Calculated properties

Crystal, Symmetry, Functional, Result
Al1 Ga1 O6 W1, P-421m, GGA-PBE, unit-cell volume (18 atoms) 186.3 Å³
Cd1 Sb4 Sn2 Zn1, I-4, WC, unit-cell volume 517.7 Å³; number of formula units Z 2; volume per atom 32.35 Å³
Ga1 Mn1 Ni6, P-6m2, r2SCAN+rVV10, unit-cell volume (8 atoms) 88.43 Å³; volume per atom 11.05 Å³
Al1 Bi3 Ga4 P2, R3m, PET-OMat-S (machine-learned potential), "unit-cell volume (hexagonal axes, Z = 3) 850.2 Å³"